First-principles data

Crystal	Symmetry	Case	Functional	Remark	Net moment [μB/atom]
HfTeS	P-3m1, trigonal	-	r2SCAN+rVV10	-	0.00
PtRhTi2	P4/mmm, tetragonal	-	r²SCAN	-	0.00
ScCu2YO4	R-3m, rhombohedral	-	r²SCAN	-	0.00
In3Au2Cs	P-3m1, trigonal	-	r²SCAN	-	0.00
Al2YErO6	Pmc2_1, orthorhombic	-	r²SCAN	4f moments left out	0.00
Pr2SeS2	I-42d, tetragonal	-	r2SCAN+rVV10	4f moments left out	0.00
SnBa2O3	P2_1/c, monoclinic	-	r²SCAN	-	0.00
Ag2ZnNiO4	C2/c	-	r²SCAN	-	0.00
MgTcCl6	C2/m	-	r2SCAN+rVV10	-	0.00
Ta11Fe2Se8	Pnnm, orthorhombic	-	r²SCAN	-	0.00
MoTi2N4	Pmma, orthorhombic	-	r²SCAN	-	0.00
Pd4Sr2P3	I-4m2, tetragonal	-	r²SCAN	-	0.00
YbFe2Ge2	I4/mmm	(100) surface, 5.8 Å film	GGA-PBEsol	-	0.68
Ca2ScRuO6	P21/c	-	r²SCAN	-	0.00
Mo7Ni5O26	P2, monoclinic	-	r2SCAN+U+rVV10	-	0.00
RuCoSi	P4/nmm, tetragonal	-	r²SCAN	-	0.00
Al4Co5Re	P4/mmm, tetragonal	-	r²SCAN	-	0.00
Pt5NiCo4	P4/mmm, tetragonal	-	r²SCAN	-	1.11
Zr3O2	R-3c	-	r²SCAN	-	0.00
GaGeCN	P3m1, trigonal	-	HSE06	-	0.00
BeHgO2	I-42d, tetragonal	-	r2SCAN+rVV10	-	0.00
W2CoNi	I4/mmm	-	LDA	-	0.00
CrSi2 (chromium disilicide)	P4/mmm, tetragonal	-	SCAN	not the ground state	0.62
Au2ReTi3	P4/mmm, tetragonal	-	LDA	-	0.00
PdCuP2O7	C2/c, monoclinic	-	r²SCAN	-	0.09
CuCaF4	Pnc2, orthorhombic	-	r²SCAN	-	0.17
FeHgO3	P2_1/m, monoclinic	-	r2SCAN+U+rVV10	-	0.00
Ag2CrF8	P-1	-	r²SCAN	-	0.00
Sc3AsTe2	C2/m, monoclinic	-	r²SCAN	-	0.00
RuMoHf	P2_1/m, monoclinic	-	r²SCAN	-	0.00
Y4Cu4W7O32S	P1, triclinic	-	HSE06	-	0.00
IrNi2Sc3	P-3m1, trigonal	-	r²SCAN	-	0.02